Simulation summary

Y12Co6Te [Im-3], (110)-oriented surface by r2SCAN -> non-dissociative CH4 adsorption energy with the r2SCAN functional -0.19 eV